[r²SCANh] scheelite-type WPbO4 (space group I41/a): magnetic moment = 0.00 μB per formula unit